Calculated properties

## RbNpSnTe3 (space group P2_1/m)
r2SCAN+rVV10 results
distance between the nearest tin and tellurium atoms: 2.84 Å
distance between the nearest neptunium and tellurium atoms: 3.12 Å
distance between the nearest rubidium and tellurium atoms: 3.62 Å

## Co3Ni (space group Pmmn)
r2SCAN results
dNN(Co–Co): 2.45 Å
distance between the nearest cobalt and nickel atoms: 2.46 Å

## Sr4VMoO8 (space group C2/m)
r2SCAN+U results
distance between the nearest molybdenum and oxygen atoms: 1.89 Å
distance between the nearest vanadium and oxygen atoms: 1.94 Å
distance between the nearest strontium and oxygen atoms: 2.45 Å

## PSe (space group C2/m)
r2SCAN+rVV10 results
dNN(P–P): 2.23 Å
distance between the nearest phosphorus and selenium atoms: 2.31 Å

## SrRh2InSi (space group P4/nmm)
r2SCAN results
distance between the nearest rhodium and silicon atoms: 2.38 Å
distance between the nearest rhodium and indium atoms: 2.76 Å
distance between the nearest strontium and rhodium atoms: 3.20 Å

## Sr6Ru3O14 (space group P3)
r2SCAN results
distance between the nearest ruthenium and oxygen atoms: 1.78 Å
distance between the nearest strontium and oxygen atoms: 2.40 Å

## Bi4O5I2 (space group P2_1)
r2SCAN results
distance between the nearest bismuth and oxygen atoms: 2.08 Å
distance between the nearest bismuth and iodine atoms: 3.28 Å

## RbThTe2Br (space group P2_1/m)
r2SCAN+rVV10 results
distance between the nearest thorium and bromine atoms: 2.83 Å
distance between the nearest thorium and tellurium atoms: 3.07 Å
distance between the nearest rubidium and bromine atoms: 3.38 Å

## TlLaBr (space group P-3m1)
r2SCAN+rVV10 results
dNN(Tl–Tl): 2.91 Å
distance between the nearest lanthanum and bromine atoms: 3.14 Å

## Ba4Pd2Zn (space group Cm)
r2SCAN results
distance between the nearest palladium and zinc atoms: 2.69 Å
dNN(Pd–Pd): 3.09 Å
distance between the nearest barium and palladium atoms: 3.19 Å
distance between the nearest barium and zinc atoms: 3.26 Å

## NaPbIn2Br5 (space group Cmc2_1)
r2SCAN+rVV10 results
distance between the nearest sodium and bromine atoms: 2.77 Å
distance between the nearest lead and bromine atoms: 2.95 Å
distance between the nearest indium and bromine atoms: 3.07 Å

## CaAc4Se7 (space group Cm)
r2SCAN+rVV10 results
distance between the nearest calcium and selenium atoms: 2.90 Å
distance between the nearest actinium and selenium atoms: 3.02 Å